Formula; Symmetry; Method; Mean plasma frequency [eV]
ScZr₃N₄; Pm3̄m, cubic; r²SCAN, from the Fermi surface; 7.64
Ta8Ni3Al13; R-3m; r²SCAN, from the Fermi surface; 2.41